Compound & Space group & Theory & Result \\
\hline
Tl2CaCuCl6 & P4/mmm, #123 & r2SCAN+rVV10 & nearest neighbours (Cu–Cl) 2.22 Å; nearest neighbours (Ca–Cl) 2.58 Å; nearest neighbours (Tl–Cl) 3.39 Å \\
CaPd2Bi & Fm-3m, #225 & DFT-r2SCAN & nearest neighbours (Ca–Pd) 2.98 Å; nearest neighbours (Pd–Bi) 2.98 Å \\
La3ZnAlS7 & P6_3, #173 & DFT-r2SCAN & nearest neighbours (Al–S) 2.23 Å; nearest neighbours (Zn–S) 2.24 Å; nearest neighbours (La–S) 2.87 Å \\
Ca2ZrVO6 & C2/m & r2SCAN+U & nearest neighbours (V–O) 1.89 Å; nearest neighbours (Zr–O) 2.07 Å; nearest neighbours (Ca–O) 2.36 Å \\
Ba5Ca & Cmmm, #65 & DFT-r2SCAN & nearest neighbours (Ba–Ca) 4.20 Å; nearest neighbours (Ba–Ba) 4.29 Å \\
YNiGa6 & P4/mmm, #123 & DFT-r2SCAN & nearest neighbours (Ga–Ga) 2.37 Å; nearest neighbours (Ni–Ga) 2.46 Å; nearest neighbours (Y–Ga) 3.17 Å \\
CeEuOS2 & P4/nmm & DFT-r2SCAN & nearest neighbours (Ce–O) 2.34 Å; nearest neighbours (Eu–S) 2.79 Å \\
ZnS & P3m1 & DFT-r2SCAN & nearest neighbours (Zn–S) 2.33 Å \\